DFT results

r²SCAN+rVV10 shifted to the HSE06 gap run on hexagonal cesium thallium yttrium selenide CsTlY2Se4 (P-6m2, hexagonal) finished: ordinary index no at 589 nm (E ⊥ c) = 2.67, refractive index n in the crystallographic c direction at λ = 589 nm = 2.70
r²SCAN shifted to the HSE06 gap run on orthorhombic As1 Be1 P1 Sn1 (I212121, orthorhombic) finished: refractive index na at 589 nm = 3.85, refractive index nb at 589 nm = 3.81, refractive index n in the crystallographic c direction at λ = 589 nm = 3.56
r²SCAN+rVV10 shifted to the HSE06 gap run on orthorhombic potassium europium magnesium antimonide K2EuMgSb2 (Pmc21, orthorhombic) finished: refractive index na at 589 nm = 2.69, refractive index nb at 589 nm = 2.79, refractive index n in the crystallographic c direction at λ = 589 nm = 2.86
r²SCAN+U shifted to the HSE06 gap run on trigonal sodium aluminum vanadium fluoride NaAlVF6 (P-31c, trigonal) finished: ordinary index no at 589 nm (E ⊥ c) = 1.42, refractive index n in the crystallographic c direction at λ = 589 nm = 1.41
r²SCAN shifted to the HSE06 gap run on monoclinic sodium copper zinc fluoride Na2CuZnF6 (P21/c, monoclinic) finished: refractive index nb at 589 nm = 1.45, refractive index n at 24° from [100] (λ = 589 nm) = 1.46, principal refractive index at 589 nm (axis inclined 10° to c) = 1.48
r²SCAN shifted to the HSE06 gap run on orthorhombic francium yttrium copper sulfide FrY2CuS4 (Cmcm, orthorhombic) finished: refractive index na at 589 nm = 2.55, refractive index nb at 589 nm = 2.45, refractive index n in the crystallographic c direction at λ = 589 nm = 2.60
r²SCAN shifted to the HSE06 gap run on tetragonal ordered Rb0.5Na0.5F (P4/nmm, tetragonal) finished: ordinary index no at 589 nm (E ⊥ c) = 1.39, refractive index n in the crystallographic c direction at λ = 589 nm = 1.40
r²SCAN+rVV10 shifted to the HSE06 gap run on monoclinic C10H19NO (P21, monoclinic) finished: index of refraction at 589 nm for light polarized perpendicular to the ab-plane = 1.59, refractive index nb at 589 nm = 1.60, refractive index na at 589 nm = 1.65
r²SCAN+U+rVV10 shifted to the HSE06 gap run on hexagonal rubidium vanadium bromide RbVBr3 (P63/mmc, hexagonal) finished: ordinary index no at 589 nm (E ⊥ c) = 1.85, refractive index n in the crystallographic c direction at λ = 589 nm = 1.90
r²SCAN shifted to the HSE06 gap + spin-orbit coupling run on Bi2GeO5 (Pnma) finished: refractive index na at 589 nm = 2.27, refractive index nb at 589 nm = 2.38, refractive index n in the crystallographic c direction at λ = 589 nm = 2.24
r²SCAN+rVV10 shifted to the HSE06 gap run on C14H11NO (P-1) finished: principal refractive index at 589 nm (axis inclined 38° to c) = 1.64, refractive index at 589 nm in a direction 51° from the b axis = 1.97, refractive index at 589 nm in a direction 48° from the b axis = 2.03
r²SCAN shifted to the HSE06 gap run on orthorhombic Bi1 Ge1 O5 Y1 (Pbca, orthorhombic) finished: refractive index na at 589 nm = 2.06, refractive index nb at 589 nm = 2.04, refractive index n in the crystallographic c direction at λ = 589 nm = 2.04
r²SCAN+rVV10 shifted to the HSE06 gap run on triclinic C13H14N4O4 (P-1, triclinic) finished: refractive index at 589 nm in a direction 28° from the b axis = 1.53, refractive index n at 24° from [100] (λ = 589 nm) = 1.95, principal refractive index at 589 nm (axis inclined 41° to c) = 1.99
r²SCAN shifted to the HSE06 gap run on triclinic rubidium plutonium vanadium oxide Rb2Pu3VO12 (P1, triclinic) finished: refractive index n at 38° from [100] (λ = 589 nm) = 1.96, refractive index at 589 nm in a direction 51° from the b axis = 2.08, principal refractive index at 589 nm (axis inclined 8° to c) = 2.16
r²SCAN+U shifted to the HSE06 gap run on Mn2FeTi3(PO4)6 (R3) finished: ordinary index no at 589 nm (E ⊥ c) = 1.89, refractive index n in the crystallographic c direction at λ = 589 nm = 1.86
r²SCAN+rVV10 shifted to the HSE06 gap run on monoclinic lithium indium chloride LiInCl4 (C2/m, monoclinic) finished: refractive index n at 6° from [100] (λ = 589 nm) = 1.81, refractive index nb at 589 nm = 1.83, refractive index approximately perpendicular to (001) at a wavelength of 589 nm = 1.86
r²SCAN shifted to the HSE06 gap run on SrGdF5 (C2/c) finished: refractive index n at 40° from [100] (λ = 589 nm) = 1.51, refractive index nb at 589 nm = 1.53, principal refractive index at 589 nm (axis inclined 43° to c) = 1.53
r²SCAN+U+rVV10 shifted to the HSE06 gap run on triclinic cobalt tantalum fluoride CoTa2F12 (P-1, triclinic) finished: principal refractive index at 589 nm (axis inclined 35° to c) = 1.57, refractive index n at 44° from [100] (λ = 589 nm) = 1.59, refractive index at 589 nm in a direction 25° from the b axis = 1.59
r²SCAN shifted to the HSE06 gap run on orthorhombic potassium barium vanadium oxide KBaVO4 (Pnma, orthorhombic) finished: refractive index na at 589 nm = 1.88, refractive index nb at 589 nm = 1.88, refractive index n in the crystallographic c direction at λ = 589 nm = 1.87
r²SCAN+rVV10 shifted to the HSE06 gap run on Cs2Sr2NpS6 (C2/m) finished: principal refractive index at 589 nm (axis inclined 13° to c) = 2.59, refractive index n at 40° from [100] (λ = 589 nm) = 2.94, refractive index at 589 nm in a direction 41° from the b axis = 3.21
r²SCAN+rVV10 shifted to the HSE06 gap run on C18H18S4 (P21/c) finished: refractive index nb at 589 nm = 1.77, refractive index n at 14° from [100] (λ = 589 nm) = 2.17, principal refractive index at 589 nm (axis inclined 20° to c) = 2.21
r²SCAN+rVV10 shifted to the HSE06 gap run on Rb4CeDy3S8 (R-3m) finished: ordinary index no at 589 nm (E ⊥ c) = 2.08, refractive index n in the crystallographic c direction at λ = 589 nm = 1.99
r²SCAN shifted to the HSE06 gap run on monoclinic potassium copper ruthenium fluoride KCuRuF6 (C2, monoclinic) finished: refractive index n in the crystallographic c direction at λ = 589 nm = 1.51, refractive index nb at 589 nm = 2.11, refractive index na at 589 nm = 3.77
r²SCAN+rVV10 shifted to the HSE06 gap run on NaH4I (Immm) finished: refractive index na at 589 nm = 1.59, refractive index nb at 589 nm = 1.62, refractive index n in the crystallographic c direction at λ = 589 nm = 1.52